First-principles data

LaYTi<sub>2</sub>O<sub>6</sub> in No. 123 was studied in r2SCAN, where its unit cell volume equals 118.6 Å³ and its number of atoms in the cell equals 10.

Na<sub>8</sub>ZnMn<sub>2</sub>O<sub>3</sub>F<sub>8</sub> in No. 156 was studied in r2SCAN+U, where its volume of the unit cell (Z = 1) equals 272.6 Å³.

Within PBE+D4, ZnSiN<sub>2</sub> (zinc silicon nitride) in No. 160 is found to have a unit cell volume (hexagonal axes) of 126.7 Å³ and a number of formula units Z of 3.

Within rev-vdW-DF2, BiSbSeTe<sub>2</sub> in No. 8 is found to have a cell volume V (30 atoms) of 950.2 Å³.

KGeBi in No. 160 was studied in r2SCAN, where its conventional cell volume (hexagonal axes) equals 307.3 Å³, its number of formula units Z equals 3 and its volume per atom equals 34.15 Å³.

Heusler Ru<sub>2</sub>FeSn was studied in r2SCAN, where its cell volume (Z = 4) equals 236.5 Å³.

Ru<sub>3</sub>Co<sub>2</sub>Rh<sub>3</sub> in No. 25 was studied in MACE-MPA-0 (machine-learned potential), where its conventional cell volume (8 atoms) equals 106.4 Å³.

Within r2SCAN, AgCu<sub>2</sub>VSe<sub>4</sub> in No. 111 is found to have a conventional cell volume (8 atoms) of 191.7 Å³ and a volume per atom of 23.96 Å³.

Si<sub>2</sub>B<sub>11</sub>O<sub>10</sub>S<sub>7</sub> in No. 143 was studied in r2SCAN+rVV10, where its conventional cell volume equals 789.6 Å³, its number of formula units Z equals 2 and its volume per atom equals 13.16 Å³.

Within SevenNet-l3i5+D3(BJ) (machine-learned potential), CClN in No. 59 (remark: doubtful: it relaxed to a cell whose proportions differ from the given one's by over 8%) is found to have a volume of the conventional unit cell (Z = 2) of 113.4 Å³ and a volume per atom of 18.89 Å³.

Within PET-MAD-S 1.6 (machine-learned potential), SrBeSbH in No. 156 is found to have a unit cell volume of 76.62 Å³, a number of atoms in the cell of 4 and a volume per atom of 19.15 Å³.

Sr<sub>3</sub>Ga<sub>2</sub>O<sub>5</sub>I<sub>2</sub> in No. 139 was studied in r2SCAN+rVV10, where its unit cell volume (Z = 2) equals 436.8 Å³.

Mg<sub>15</sub>RuSi<sub>16</sub>O<sub>48</sub> in No. 8 was studied in r2SCAN, where its unit-cell volume equals 1314 Å³ and its number of atoms in the cell equals 160.

LiLa2HO3 in Immm was studied in r2SCAN+rVV10, where its unit cell volume equals 171.9 Å³ and its number of formula units Z equals 2.

Ca<sub>4</sub>Bi<sub>2</sub>O in No. 139 was studied in PBEsol+D4+SOC, where its conventional cell volume equals 354.0 Å³ and its number of formula units Z equals 2.

NiAg in R-3m was studied in vdW-DF2, where its unit cell volume (hexagonal axes, 6 atoms) equals 95.84 Å³.

Within GFN1-xTB (tight binding), Mo2SSe3 in P3m1 (remark: doubtful: it relaxed to a cell whose proportions differ from the given one's by over 8%) is found to have a volume of the conventional unit cell of 117.5 Å³, a number of atoms in the cell of 6 and a volume per atom of 19.59 Å³.

Within MACE-MPA-0 (machine-learned potential), Rb<sub>2</sub>Li<sub>2</sub>OBr<sub>2</sub> in No. 139 is found to have a volume of the conventional unit cell of 354.7 Å³ and a number of atoms in the cell of 14.

Ti<sub>4</sub>V<sub>2</sub>CN in No. 164 was studied in HSE06, where its volume of the conventional unit cell equals 102.6 Å³ and its number of atoms in the cell equals 8.

Within PBEsol, HgSb<sub>2</sub>Te<sub>2</sub>Cl<sub>2</sub> in No. 12 is found to have a volume of the conventional unit cell (Z = 2) of 406.8 Å³.

Within PBEsol, InGa<sub>2</sub>Al<sub>2</sub>As<sub>5</sub> in No. 119 is found to have a volume of the unit cell (20 atoms) of 476.5 Å³.

Within EAM (force field), FeNi4 in Immm is found to have a volume of the unit cell of 106.0 Å³ and a number of formula units Z of 2.

InNbWN4 in C2 was studied in r2SCAN, where its unit cell volume (Z = 12) equals 1050 Å³.

Ta3VN4O4 in Cm was studied in r2SCAN, where its unit-cell volume equals 313.7 Å³, its number of formula units Z equals 2 and its volume per atom equals 13.07 Å³.

CaLa<sub>2</sub>Se<sub>4</sub> in No. 122 was studied in r2SCAN+rVV10, where its unit-cell volume equals 732.2 Å³ and its number of formula units Z equals 4.

Within GFN1-xTB (tight binding), Al<sub>3</sub>GaP<sub>3</sub>As in No. 8 is found to have a unit cell volume of 346.7 Å³, a number of formula units Z of 2 and a volume per atom of 21.67 Å³.

Within r2SCAN+rVV10, ZnBe2S3 in Cc is found to have a volume of the conventional unit cell of 380.6 Å³, a number of formula units Z of 4 and a volume per atom of 15.86 Å³.

Within r2SCAN, ThTcCo3 in P-6m2 is found to have a unit cell volume (Z = 1) of 83.50 Å³.

NiPdSn<sub>8</sub> in No. 21 was studied in BEEF-vdW, where its unit cell volume (Z = 2) equals 498.7 Å³.

La<sub>3</sub>Cu<sub>3</sub>BiSb<sub>3</sub> in No. 161 was studied in HSE06, where its unit-cell volume (hexagonal axes, Z = 6) equals 1466 Å³.

DyPtBi in No. 216 was studied in PBEsol, where its conventional cell volume equals 295.8 Å³, its number of atoms in the cell equals 12 and its volume per atom equals 24.65 Å³.

Within HSE06+D3, HfTeSe<sub>4</sub> in No. 10 is found to have a cell volume of 149.9 Å³, a number of formula units Z of 1 and a volume per atom of 24.98 Å³.